First-principles data

HSE06 + SOC run on trigonal Cd2Sb2Sr [#164], conduction-band electrons finished: highest power factor over relaxation time (300 K) = 6.8 ×10¹⁰ W/(m K² s), highest power factor over relaxation time (600 K) = 24 ×10¹⁰ W/(m K² s), highest power factor over relaxation time (900 K) = 46 ×10¹⁰ W/(m K² s)
r2SCAN+rVV10 run on InSn2I5 [I4/mcm] finished: hole mass (in the ab plane) = 0.68 m_e, hole mass (along c) = 0.81 m_e